DFT results

We ran r2SCAN+SOC on tetragonal Sc2Sr3O5Cl2 [I4/mmm] and found that its valence-band spin splitting is 0.00 meV, its linear-in-k valence-band spin-splitting parameter is 0.00 eV Å, its spin-orbit-induced spin splitting in the conduction band is 0.00 meV and its conduction-band spin-splitting coefficient α is 0.00 eV Å. When monoclinic BiYSe3 [P21/m] is calculated with r2SCAN+SOC, the valence-band spin splitting is 0.00 meV, the linear-in-k valence-band spin-splitting parameter is 0.00 eV Å, the spin-orbit-induced spin splitting in the conduction band is 0.00 meV and the conduction-band spin-splitting coefficient α is 0.00 eV Å. We ran r2SCAN+SOC on orthorhombic ordered InSe0.25S0.75 [Pmn21] and found that its valence-band spin splitting is 4 meV, its linear-in-k valence-band spin-splitting parameter is 0.09 eV Å and its spin-orbit-induced spin splitting in the conduction band is 0.00 meV. We ran r2SCAN+SOC on NASICON-type KSn2P3O12 and found that its valence-band spin splitting is 0.00 meV, its linear-in-k valence-band spin-splitting parameter is 0.00 eV Å, its spin-orbit-induced spin splitting in the conduction band is 0.00 meV and its conduction-band spin-splitting coefficient α is 0.00 eV Å. We ran r2SCAN+SOC on cubic BiHgBaRb [F-43m] and found that its valence-band spin splitting is 37 meV, its linear-in-k valence-band spin-splitting parameter is 1.0 eV Å and its spin-orbit-induced spin splitting in the conduction band is 5 meV. When monoclinic C15H19NO4S [P21] is calculated with r2SCAN+SOC, the valence-band spin splitting is 0.00 meV and the spin-orbit-induced spin splitting in the conduction band is 0.00 meV. When tetragonal YLaF6 [P42/m] is calculated with r2SCAN+SOC, the valence-band spin splitting is 0.00 meV, the linear-in-k valence-band spin-splitting parameter is 0.00 eV Å, the spin-orbit-induced spin splitting in the conduction band is 0.00 meV and the conduction-band spin-splitting coefficient α is 0.00 eV Å. When rhombohedral InScS2 [R3m] is calculated with r2SCAN+SOC, the valence-band spin splitting is 0.00 meV and the spin-orbit-induced spin splitting in the conduction band is 0.00 meV. We ran r2SCAN+SOC on BiInS3 [Pnma] and found that its valence-band spin splitting is 0.00 meV, its linear-in-k valence-band spin-splitting parameter is 0.00 eV Å, its spin-orbit-induced spin splitting in the conduction band is 0.00 meV and its conduction-band spin-splitting coefficient α is 0.00 eV Å. We ran r2SCAN+SOC on monoclinic HgCsAsSe3 [P21/c] and found that its valence-band spin splitting is 0.00 meV, its linear-in-k valence-band spin-splitting parameter is 0.00 eV Å, its spin-orbit-induced spin splitting in the conduction band is 0.00 meV and its conduction-band spin-splitting coefficient α is 0.00 eV Å. We ran r2SCAN+SOC on orthorhombic cadmium pyroniobate [Ima2] and found that its valence-band spin splitting is 13 meV and its spin-orbit-induced spin splitting in the conduction band is 0.00 meV. We ran r2SCAN+SOC on C5H11F4N2P [P-1] and found that its valence-band spin splitting is 0.00 meV, its linear-in-k valence-band spin-splitting parameter is 0.00 eV Å, its spin-orbit-induced spin splitting in the conduction band is 0.00 meV and its conduction-band spin-splitting coefficient α is 0.00 eV Å. When orthorhombic Zr2AgF11 [Ibam] is calculated with r2SCAN+SOC, the valence-band spin splitting is 0.00 meV, the linear-in-k valence-band spin-splitting parameter is 0.00 eV Å, the spin-orbit-induced spin splitting in the conduction band is 0.00 meV and the conduction-band spin-splitting coefficient α is 0.00 eV Å. We ran r2SCAN+SOC on rhombohedral K2CdTe2O6 [R-3m] and found that its valence-band spin splitting is 0.00 meV, its linear-in-k valence-band spin-splitting parameter is 0.00 eV Å, its spin-orbit-induced spin splitting in the conduction band is 0.00 meV and its conduction-band spin-splitting coefficient α is 0.00 eV Å. We ran r2SCAN+SOC on triclinic C18H20N8O2Pt [P-1] and found that its valence-band spin splitting is 0.00 meV, its linear-in-k valence-band spin-splitting parameter is 0.00 eV Å, its spin-orbit-induced spin splitting in the conduction band is 0.00 meV and its conduction-band spin-splitting coefficient α is 0.00 eV Å. When rhombohedral AlCuP2Se6 [R3] is calculated with r2SCAN+SOC, the valence-band spin splitting is 19 meV, the spin-orbit-induced spin splitting in the conduction band is 0.00 meV and the conduction-band spin-splitting coefficient α is 0.28 eV Å. We ran r2SCAN+SOC on tetragonal Bi2Sr4O [I4mm] and found that its valence-band spin splitting is 0.00 meV and its spin-orbit-induced spin splitting in the conduction band is 0.00 meV. We ran r2SCAN+SOC on rhombohedral V3Zr2NaO12 [R-3c] and found that its valence-band spin splitting is 0.00 meV, its linear-in-k valence-band spin-splitting parameter is 0.00 eV Å, its spin-orbit-induced spin splitting in the conduction band is 0.00 meV and its conduction-band spin-splitting coefficient α is 0.00 eV Å. We ran r2SCAN+SOC on tetragonal ZrPbO4 [I41md] and found that its valence-band spin splitting is 0.00 meV, its spin-orbit-induced spin splitting in the conduction band is 0.00 meV and its conduction-band spin-splitting coefficient α is 0.10 eV Å. We ran r2SCAN+SOC on tetragonal Al2YbCl8 [I41/acd] and found that its valence-band spin splitting is 0.00 meV, its linear-in-k valence-band spin-splitting parameter is 0.00 eV Å, its spin-orbit-induced spin splitting in the conduction band is 0.00 meV and its conduction-band spin-splitting coefficient α is 0.00 eV Å. We ran r2SCAN+SOC on orthorhombic HgBaGeS4 [Ama2] and found that its valence-band spin splitting is 0.00 meV, its spin-orbit-induced spin splitting in the conduction band is 0.00 meV and its conduction-band spin-splitting coefficient α is 0.07 eV Å. When C13H14BrNO2S2 [P-1] is calculated with r2SCAN+SOC, the valence-band spin splitting is 0.00 meV, the linear-in-k valence-band spin-splitting parameter is 0.00 eV Å, the spin-orbit-induced spin splitting in the conduction band is 0.00 meV and the conduction-band spin-splitting coefficient α is 0.00 eV Å. We ran r2SCAN+SOC on triclinic C11H13N5 [P-1] and found that its valence-band spin splitting is 0.00 meV, its linear-in-k valence-band spin-splitting parameter is 0.00 eV Å, its spin-orbit-induced spin splitting in the conduction band is 0.00 meV and its conduction-band spin-splitting coefficient α is 0.00 eV Å. We ran r2SCAN+SOC on C6H6BrClKNO3S [P21/c] and found that its valence-band spin splitting is 0.00 meV, its linear-in-k valence-band spin-splitting parameter is 0.00 eV Å, its spin-orbit-induced spin splitting in the conduction band is 0.00 meV and its conduction-band spin-splitting coefficient α is 0.00 eV Å. When orthorhombic thallium titanyl phosphate [Pnna] is calculated with r2SCAN+SOC, the valence-band spin splitting is 0.00 meV, the linear-in-k valence-band spin-splitting parameter is 0.00 eV Å, the spin-orbit-induced spin splitting in the conduction band is 0.00 meV and the conduction-band spin-splitting coefficient α is 0.00 eV Å. We ran r2SCAN+SOC on Sr2GaSbSe5 [Cmc21] and found that its valence-band spin splitting is 14 meV, its spin-orbit-induced spin splitting in the conduction band is 0.00 meV and its conduction-band spin-splitting coefficient α is 0.19 eV Å. We ran r2SCAN+SOC on KAcS2 [R-3m] and found that its valence-band spin splitting is 0.00 meV, its linear-in-k valence-band spin-splitting parameter is 0.00 eV Å, its spin-orbit-induced spin splitting in the conduction band is 0.00 meV and its conduction-band spin-splitting coefficient α is 0.00 eV Å. We ran r2SCAN+SOC on orthorhombic ordered TlBr0.8Cl0.2 [Immm] and found that its valence-band spin splitting is 0.00 meV, its linear-in-k valence-band spin-splitting parameter is 0.00 eV Å, its spin-orbit-induced spin splitting in the conduction band is 0.00 meV and its conduction-band spin-splitting coefficient α is 0.00 eV Å. When C7H9CuIN [C2/c] is calculated with r2SCAN+SOC, the valence-band spin splitting is 0.00 meV, the linear-in-k valence-band spin-splitting parameter is 0.00 eV Å, the spin-orbit-induced spin splitting in the conduction band is 0.00 meV and the conduction-band spin-splitting coefficient α is 0.00 eV Å. We ran r2SCAN+SOC on trigonal Tc2OsO8 [P-3m1] and found that its valence-band spin splitting is 0.00 meV, its linear-in-k valence-band spin-splitting parameter is 0.00 eV Å, its spin-orbit-induced spin splitting in the conduction band is 0.00 meV and its conduction-band spin-splitting coefficient α is 0.00 eV Å. When monoclinic USr2Na2S6 [C2/m] is calculated with r2SCAN+SOC, the valence-band spin splitting is 0.00 meV, the linear-in-k valence-band spin-splitting parameter is 0.00 eV Å, the spin-orbit-induced spin splitting in the conduction band is 0.00 meV and the conduction-band spin-splitting coefficient α is 0.00 eV Å. When monoclinic GaAuS2 [Cc] is calculated with r2SCAN+SOC, the valence-band spin splitting is 17 meV, the linear-in-k valence-band spin-splitting parameter is 0.34 eV Å, the spin-orbit-induced spin splitting in the conduction band is 35 meV and the conduction-band spin-splitting coefficient α is 0.79 eV Å.